Computed values

Calculations on a neutral W vacancy (site 2 of 2) in TiNbW2N4 [Amm2] (24-atom cell) with r2SCAN meta-GGA yield an average outward breathing displacement of the defect's nearest neighbours of 0.119 Å and a greatest distance moved by any host atom of 0.156 Å.
Calculations on a neutral vacancy on the sodium sublattice (site 2 of 2) in Na₂AgTlF₆ [R3] (calculated in a cell of 30 atoms) with r2SCAN meta-GGA yield an average outward breathing displacement of the defect's nearest neighbours of 0.240 Å and a greatest distance moved by any host atom of 0.382 Å.
With r2SCAN meta-GGA, we obtain for a neutral ruthenium-on-aluminum antisite (site 1 of 2) in Ti₅Ru₈Al₃ [P2/m] (calculated in a cell of 32 atoms) an average outward breathing displacement of the defect's nearest neighbours of 0.004 Å and a greatest distance moved by any host atom of 0.037 Å.
Calculations on a neutral vacancy on the sulfur sublattice (site 3 of 3) in Hg₃Zn₅S₃Se₅ [P3m1] (calculated in a cell of 48 atoms) with HSE06 hybrid DFT yield an average outward breathing displacement of the defect's nearest neighbours of -0.357 Å and a greatest distance moved by any host atom of 0.583 Å.
With r2SCAN meta-GGA, we obtain for a neutral vacancy on the strontium sublattice in SrPdRhGe₂ [I-4m2] (calculated in a cell of 25 atoms) an average outward breathing displacement of the defect's nearest neighbours of -0.011 Å and a greatest distance moved by any host atom of 0.042 Å.
With r2SCAN meta-GGA, we obtain for a neutral copper-on-gallium antisite in LaCu₂Ga₃ [P6/mmm] (calculated in a cell of 36 atoms) an average outward breathing displacement of the defect's nearest neighbours of -0.052 Å and a greatest distance moved by any host atom of 0.103 Å.
Calculations on a neutral zirconium-on-hafnium antisite (next to 4 C and 2 N) in Hf₅ZrC₃N₃ [Amm2] (calculated in a cell of 24 atoms) with r2SCAN meta-GGA yield an average outward breathing displacement of the defect's nearest neighbours of 0.018 Å and a greatest distance moved by any host atom of 0.024 Å.
Calculations on a neutral vacancy on the silver sublattice in Au₂Ag [I4₁/amd] (calculated in a cell of 24 atoms) with r2SCAN meta-GGA yield an average outward breathing displacement of the defect's nearest neighbours of -0.042 Å and a greatest distance moved by any host atom of 0.083 Å.
Calculations on a neutral vacancy on the nickel sublattice in Fe₂Co₅Ni [I4/mmm] (calculated in a cell of 32 atoms) with r2SCAN meta-GGA yield an average outward breathing displacement of the defect's nearest neighbours of -0.027 Å and a greatest distance moved by any host atom of 0.049 Å.
Calculations on a neutral vacancy on the arsenic sublattice (next to 3 Al and 1 Ga) in GaAl₃As₃Sb [P3m1] (calculated in a cell of 32 atoms) with r2SCAN meta-GGA yield an average outward breathing displacement of the defect's nearest neighbours of -0.118 Å and a greatest distance moved by any host atom of 0.510 Å.
With r2SCAN meta-GGA, we obtain for a neutral nickel-on-platinum antisite in PtNi₅Al₆ [P4/mmm] (calculated in a cell of 48 atoms) an average outward breathing displacement of the defect's nearest neighbours of -0.043 Å and a greatest distance moved by any host atom of 0.084 Å.
With r2SCAN meta-GGA, we obtain for a neutral gallium-on-aluminum antisite (site 1 of 4) in Ga₂Al₄P₃As₃ [Pm] (calculated in a cell of 24 atoms) an average outward breathing displacement of the defect's nearest neighbours of 0.004 Å and a greatest distance moved by any host atom of 0.008 Å.
With r2SCAN meta-GGA, we obtain for a neutral copper-on-indium antisite in ScCu₉In₂ [C2/m] (calculated in a cell of 36 atoms) an average outward breathing displacement of the defect's nearest neighbours of -0.054 Å and a greatest distance moved by any host atom of 0.170 Å.